Calculated properties

amorphous silicon-nitrogen-oxygen (36.4 at.% Si, 18.2 at.% N and 45.5 at.% O), substitutional antimony impurity at the silicon site, arithmetic mean over sites / HSE06 (remark: this method failed its lab check in oxides; a learned potential made the glass; HSE06 spreads holes too much in silica) / (+/0) level relative to the valence band maximum 1.52 eV / (+/0) level's depth below the conduction band minimum 3.94 eV / (0/−) level relative to the valence band maximum 1.93 eV / (0/−) level's depth below the conduction band minimum 3.52 eV / (+/−) level relative to the valence band maximum 1.73 eV / (+/−) level's depth below the conduction band minimum 3.73 eV
orthorhombic GeS, substitutional chlorine impurity at the sulfur site / r²SCAN+rVV10 with HSE06 band edges / (+/−) level relative to the valence band maximum 1.35 eV / (+/−) level's depth below the conduction band minimum 0.34 eV
Mg4P6N12S (I-43m), interstitial S / HSE06 / (+/0) level relative to the valence band maximum 0.94 eV / (+/0) level's depth below the conduction band minimum 5.41 eV / (0/−) level relative to the valence band maximum 4.53 eV / (0/−) level's depth below the conduction band minimum 1.82 eV / (−/2−) level relative to the valence band maximum 4.81 eV / (−/2−) level's depth below the conduction band minimum 1.55 eV
KSi2P3 (C2/c), substitutional germanium impurity at the phosphorus site, Wyck. 8f, x/a = 0.13, y/b = 0.19, z/c = 0.32 / r²SCAN with HSE06 band edges / (+/0) level relative to the valence band maximum 0.39 eV / (+/0) level's depth below the conduction band minimum 1.29 eV / (0/−) level relative to the valence band maximum 0.98 eV / (0/−) level's depth below the conduction band minimum 0.70 eV
ZrCuSiAs-type LaZnAsO, substitutional zirconium impurity at the lanthanum site / HSE06 / (+/0) level relative to the valence band maximum 1.31 eV / (+/0) level's depth below the conduction band minimum 0.00 eV
tellurobismuthite (Bi2Te3), vacancy on the tellurium sublattice, direct coordinates 0 0 0.21, Wyckoff symbol 6c / r²SCAN+rVV10 with HSE06 band edges (remark: further charges may be stable) / (2+/0) level relative to the valence band maximum 0.45 eV / (2+/0) level's depth below the conduction band minimum 0.40 eV
half-Heusler TbPtSb, substitutional tellurium impurity at the antimony site / HSE06 (remark: further charges may be stable; 4f levels left out) / (+/0) level relative to the valence band maximum 0.81 eV / (+/0) level's depth below the conduction band minimum 0.00 eV
WN2 (Fd-3m), O on N's site / HSE06 (remark: further charges may be stable) / (+/0) level relative to the valence band maximum 1.38 eV / (+/0) level's depth below the conduction band minimum 0.00 eV
CaC2O4 (Pmna), vacancy on the carbon sublattice, Wyckoff position 4h (0, 0.43, 0.93) / r²SCAN with HSE06 band edges / (+/0) level relative to the valence band maximum 1.15 eV / (+/0) level's depth below the conduction band minimum 3.78 eV / (0/−) level relative to the valence band maximum 3.92 eV / (0/−) level's depth below the conduction band minimum 1.01 eV
ZrS2 (R-3m), interstitial S / r²SCAN+rVV10 with HSE06 band edges (remark: further charges may be stable) / (0/2−) level relative to the valence band maximum 1.59 eV / (0/2−) level's depth below the conduction band minimum 0.04 eV
Ba3Si4P6 (P21/m), substitutional germanium impurity at the phosphorus site, Wyckoff position 2e at (0.1, 0.25, 0.41) / r²SCAN with HSE06 band edges / (+/0) level relative to the valence band maximum 0.04 eV / (+/0) level's depth below the conduction band minimum 1.04 eV / (0/−) level relative to the valence band maximum 0.70 eV / (0/−) level's depth below the conduction band minimum 0.38 eV
ordered In0.5Al0.5N (I-42d), substitutional nickel impurity at the indium site / HSE06 / (0/−) level relative to the valence band maximum 1.56 eV / (0/−) level's depth below the conduction band minimum 0.98 eV
LiScO2 (I41/amd), hydrogen interstitial defect / r²SCAN with HSE06 band edges / (+/−) level relative to the valence band maximum 4.31 eV / (+/−) level's depth below the conduction band minimum 1.44 eV
alumotantite (AlTaO4), vacancy on the tantalum sublattice / HSE06 / (0/−) level relative to the valence band maximum 1.83 eV / (0/−) level's depth below the conduction band minimum 3.13 eV / (−/2−) level relative to the valence band maximum 1.88 eV / (−/2−) level's depth below the conduction band minimum 3.08 eV / (2−/3−) level relative to the valence band maximum 1.92 eV / (2−/3−) level's depth below the conduction band minimum 3.04 eV
InSb2S4Cl (C2/m), hydrogen interstitial defect / HSE06 (remark: further charges may be stable) / (+/−) level relative to the valence band maximum 1.60 eV / (+/−) level's depth below the conduction band minimum 0.60 eV
SrAl4O7 (C2/c), aluminum interstitial / HSE06 / (3+/+) level relative to the valence band maximum 3.52 eV / (3+/+) level's depth below the conduction band minimum 2.03 eV
GaAl2As3 (Cc), hydrogen interstitial defect / r²SCAN with HSE06 band edges / (+/−) level relative to the valence band maximum 0.91 eV / (+/−) level's depth below the conduction band minimum 1.17 eV
monoclinic HfO2 (P21/c), Ta on Hf's site / PBE0 / (+/0) level relative to the valence band maximum 4.95 eV / (0/−) level relative to the valence band maximum 5.58 eV
Na2LuMoO4(PO4) (Ibca), vacancy on the oxygen sublattice, Wyck. 16f, x/a = 0.24, y/b = 0.01, z/c = 0.57 / HSE06 (remark: further charges may be stable) / (2+/0) level relative to the valence band maximum 3.70 eV / (2+/0) level's depth below the conduction band minimum 2.01 eV
K4GeSe4 (P-43n), substitutional antimony impurity at the germanium site, direct coordinates 0.25 0.5 0, Wyckoff symbol 6c / HSE06 / (+/0) level relative to the valence band maximum 1.82 eV / (+/0) level's depth below the conduction band minimum 1.41 eV / (0/−) level relative to the valence band maximum 2.50 eV / (0/−) level's depth below the conduction band minimum 0.73 eV
ordered PbZr0.5Ti0.5O3 (R3m), ruthenium interstitial defect / DD-RSH-CAM (remark: further charges may be stable) / (+/0) level relative to the valence band maximum 3.11 eV / (+/0) level's depth below the conduction band minimum 1.24 eV
ZrSnF6 (P2/c), F vacancy, site 4g at 0.11 0.2 0.03 / DD-RSH-CAM (remark: further charges may be stable) / (+/−) level relative to the valence band maximum 5.03 eV / (+/−) level's depth below the conduction band minimum 1.54 eV
SiC (P3m1), substitutional aluminum impurity at the carbon site, crystallographic site 1c: x/a = 2/3, y/b = 1/3, z/c = 0.95 / HSE06 (remark: further charges may be stable) / (0/−) level relative to the valence band maximum 1.87 eV / (0/−) level's depth below the conduction band minimum 0.77 eV [experiment: SiC (phase not stated): defect level above the valence band = 260 meV (for Al, acceptor); SiC (phase not stated, 4-layer polytype): defect level above the valence band = 200 meV (for Al, acceptor, approximate, same for the 3C, 4H and 6H polytypes, Hall effect)]
β-Si3N4 (P63/m), Mg on Si's site next to interstitial O / HSE06 (remark: Mg_Si–O_i(+1) can rearrange into a lower defect; Mg_Si–O_i(0) can rearrange into a lower defect; Mg_Si–O_i can rearrange into a lower defect) / (+/0) level relative to the valence band maximum 0.30 eV / (+/0) level's depth below the conduction band minimum 5.47 eV
CaB4S7 (Pmn21), S vacancy, site 4b at 0.12 0.33 0.47 / HSE06 (remark: further charges may be stable) / (2+/0) level relative to the valence band maximum 2.12 eV / (2+/0) level's depth below the conduction band minimum 1.66 eV / (0/−) level relative to the valence band maximum 2.34 eV / (0/−) level's depth below the conduction band minimum 1.44 eV / (−/2−) level relative to the valence band maximum 2.57 eV / (−/2−) level's depth below the conduction band minimum 1.20 eV
alpha-quartz GeO2, oxygen interstitial / HSE06 (remark: further charges may be stable) / (2+/0) level relative to the valence band maximum 1.88 eV / (2+/0) level's depth below the conduction band minimum 3.58 eV / (0/2−) level relative to the valence band maximum 3.97 eV / (0/2−) level's depth below the conduction band minimum 1.49 eV
ordered Mg0.25Zn0.75Se (I-42m), hydrogen interstitial defect / DD-RSH-CAM / (+/−) level relative to the valence band maximum 2.21 eV / (+/−) level's depth below the conduction band minimum 1.18 eV
Sr2CoTaO6 (Fm-3m), oxygen interstitial / HSE06 (remark: further charges may be stable) / (0/2−) level relative to the valence band maximum 3.23 eV / (0/2−) level's depth below the conduction band minimum 0.75 eV
Ca2SnO4 (Imma), substitutional promethium impurity at the calcium site, Wyckoff position 4e at (0, 0.25, 0.61) / r²SCAN with HSE06 band edges (remark: 4f levels left out) / (+/0) level relative to the valence band maximum 3.68 eV / (+/0) level's depth below the conduction band minimum 0.06 eV
Ga2TeS2 (I41md), substitutional nickel impurity at the gallium site / HSE06 / (0/−) level relative to the valence band maximum 0.49 eV / (0/−) level's depth below the conduction band minimum 2.53 eV / (−/2−) level relative to the valence band maximum 2.52 eV / (−/2−) level's depth below the conduction band minimum 0.49 eV
ordered MgSe0.5S0.5 (R-3m), magnesium interstitial / r²SCAN with HSE06 band edges (remark: further charges may be stable) / (2+/+) level relative to the valence band maximum 2.70 eV / (2+/+) level's depth below the conduction band minimum 0.19 eV
zincblende ZnSe, hydrogen interstitial defect / r2SCAN / (+/−) level relative to the valence band maximum 1.30 eV